At the r2SCAN with HSE06 band edges level, a Sr_{Zn} center in SrZn₂(AsO₄)₂ [P2₁/c, no. 14] (4e site (0.43, 0.07, 0.72)) (remark: further charges may be stable) shows an unpaired electron count at charge +1 of 1 and an unpaired electron count at charge 0 of 0.00.
At the r2SCAN with HSE06 band edges level, interstitial H in Mg2B24C [P-4n2] shows an unpaired electron count at charge +1 of 0.00, an unpaired electron count at charge 0 of 1 and an unpaired electron count at charge -1 of 0.00.
According to r2SCAN with HSE06 band edges, O vacancy in Ti3SnO8 [Immm] (site 4i at 0 0 0.31) (remark: further charges may be stable; By its imaginary polar vibration the perfect crystal would distort at 0 K, and these numbers are for the undistorted form) has an unpaired electron count at charge +2 of 0.00 and an unpaired electron count at charge +1 of 1.
According to r2SCAN with HSE06 band edges, a F_{O} center in orthorhombic perovskite scandium aluminate (Wyck. 4c, x/a = 0.46, y/b = 0.25, z/c = 0.62) (remark: further charges may be stable) has an unpaired electron count at charge +1 of 0.00 and an unpaired electron count at charge 0 of 1.